Simulation summary

YSc4AlN6 (space group P3m1), neutral Y monovacancy (V_Y), pure-element reservoirs, 48-atom supercell by hybrid DFT (HSE06) (remark: doubtful: it includes the strain energy of another functional's geometry) → ΔE_f 9.7 eV